Calculated properties

Ga3ZnAg2 (space group C2/m) by r²SCAN => energy above the hull (EAH) 78 meV atom⁻¹, E_coh per atom 2.57 eV per atom, density of states at the Fermi level 0.29 per eV per atom, band-structure Sommerfeld coefficient γ_band 4.02 mJ/(mol K²), density 8.11 g/cm³
Ni5PtAl2 (space group Pbam) by r²SCAN => energy above the hull (EAH) 8 meV atom⁻¹, E_coh per atom 5.02 eV per atom, density of states at the Fermi level 0.48 per eV per atom, band-structure Sommerfeld coefficient γ_band 9.12 mJ/(mol K²), density 9.65 g/cm³, formation energy per atom including spin-orbit coupling -0.497 eV per atom
La3MgO (space group Pm-3m) by GGA-PBEsol => lowest optical-branch frequency at the BZ center (negative for an imaginary mode) 77.34 cm^-1, directionally averaged linear coefficient of thermal expansion (CTE) at 300 K 10.57 ppm/K, average Grüneisen parameter at 300 K 1.256, isobaric heat capacity C_p at T = 300 K 121.50 J/(mol K), standard entropy at 298.15 K 190.90 J/(mol K)
PdTl2Se2 (space group Pbam) by r2SCAN+rVV10 => energy above the hull (EAH) 0.0 meV atom⁻¹, E_coh per atom 3.34 eV per atom, density of states at the Fermi level 0.08 per eV per atom, band-structure Sommerfeld coefficient γ_band 0.95 mJ/(mol K²), density 8.82 g/cm³, formation energy per atom including spin-orbit coupling -0.386 eV per atom
Ti6Si2BC (space group C2/m), +1% biaxial strain in the (001) plane by PBEsol+DMFT => Sommerfeld coefficient γ 18.47 mJ/(mol K²)
SnHf2O6 (space group P21/c) by PET-MAD, harmonic, on a structure that the potential relaxed and DFT didn't => ω_upper/ω_lower of the lowest phonon gap (MLIP, 1 if none) 1, ZPE (MLIP) 68.9 meV atom⁻¹, S_vib (298 K, MLIP) 168.3 J/(mol K)
Eu2LiH4 (space group I4/mmm) by r²SCAN => energy above the hull (EAH) 24 meV atom⁻¹, E_coh per atom 2.74 eV per atom, density of states at the Fermi level 0.50 per eV per atom, band-structure Sommerfeld coefficient γ_band 8.26 mJ/(mol K²), density 5.95 g/cm³
Al4Co4La3 (space group I-43m) by r²SCAN => energy above the hull (EAH) 106 meV atom⁻¹, E_coh per atom 4.39 eV per atom, density of states at the Fermi level 0.70 per eV per atom, band-structure Sommerfeld coefficient γ_band 18.1 mJ/(mol K²), density 5.94 g/cm³
AuPb3 with Zn on 3 of 8 Au sites and Al on 10 of 24 Pb sites by r²SCAN (remark: it fails the test of stability) => reaction volume change ΔV/V_0 (elements → compound) 7.89 %, formation energy -0.00637 eV/atom, signed distance to the convex hull of competing phases (negative if stable) 0.22 eV/atom
ZrNb (space group P4/nmm) by PBEsol+DMFT => Sommerfeld coefficient γ 7.710 mJ/(mol K²); vs experiment: Nb0.5Zr0.5 (alloy, bcc, Im-3m): Sommerfeld coefficient 8.3 mJ/(mol K²)
FeCo2Al4 (space group I4/mmm) by PBEsol+DMFT => Sommerfeld coefficient γ 16.478 mJ/(mol K²)
ZrRh2S5 (space group Cmcm) by PET-MAD, harmonic, on a structure that the potential relaxed and DFT didn't => ω_upper/ω_lower of the lowest phonon gap (MLIP, 1 if none) 1.03, ZPE (MLIP) 42.1 meV atom⁻¹, S_vib (298 K, MLIP) 213.6 J/(mol K)